{"formula": "HgC12N6H8Br2", "sg": "P-1, No. 2", "xc": "r²SCAN+SOC", "SOC-corrected r2SCAN band gap [eV]": 1.35}
{"formula": "RbH2I3O9", "sg": "P1", "xc": "r²SCAN+SOC", "SOC-corrected r2SCAN band gap [eV]": 3.89}
{"formula": "C7H4BrN3O2", "sg": "P2_1/c, No. 14", "xc": "r²SCAN+SOC", "SOC-corrected r2SCAN band gap [eV]": 1.88}
{"formula": "AcIrH4", "sg": "C2/c", "xc": "r²SCAN+SOC", "SOC-corrected r2SCAN band gap [eV]": 1.54}
{"formula": "stannous iodide (SnI2)", "sg": "C2/m, No. 12", "xc": "r²SCAN+SOC", "SOC-corrected r2SCAN band gap [eV]": 1.70, "measured": "band gap = 2.4 eV"}
{"formula": "C11H22N2S4", "sg": "P21", "xc": "r²SCAN+SOC", "SOC-corrected r2SCAN band gap [eV]": 3.24}
{"formula": "La2SiO4I2", "sg": "P-1, No. 2", "xc": "r²SCAN+SOC", "SOC-corrected r2SCAN band gap [eV]": 3.45}
{"formula": "C11H18N6", "sg": "P-1, No. 2", "xc": "r²SCAN+SOC", "SOC-corrected r2SCAN band gap [eV]": 4.90}
{"formula": "C17H16N2S3", "sg": "P-1, No. 2", "xc": "r²SCAN+SOC", "SOC-corrected r2SCAN band gap [eV]": 3.03}
{"formula": "C6H18Cl3InO3S3", "sg": "P-1, No. 2", "xc": "r²SCAN+SOC", "SOC-corrected r2SCAN band gap [eV]": 4.57}
{"formula": "C4H8B8N2", "sg": "C2/c, No. 15", "xc": "r²SCAN+SOC", "SOC-corrected r2SCAN band gap [eV]": 4.76}
{"formula": "SrGeV2O8", "sg": "C2/m", "xc": "r²SCAN+SOC", "SOC-corrected r2SCAN band gap [eV]": 3.43}
{"formula": "Rb2Hg3Sn2S8", "sg": "P2_1/c, No. 14", "xc": "r²SCAN+SOC", "SOC-corrected r2SCAN band gap [eV]": 2.12, "measured": "Rb2Hg3Sn2S8 (monoclinic): band gap = 2.4 eV"}
{"formula": "C16H14BrCuN2O", "sg": "P-1, No. 2", "xc": "r²SCAN+SOC", "SOC-corrected r2SCAN band gap [eV]": 0.63}
{"formula": "KHf(CO3)(PO4)", "sg": "P2_1, No. 4", "xc": "r²SCAN+SOC", "SOC-corrected r2SCAN band gap [eV]": 5.50}
{"formula": "C32H30Cl4N4O4", "sg": "P-1, No. 2", "xc": "r²SCAN+SOC", "SOC-corrected r2SCAN band gap [eV]": 3.98}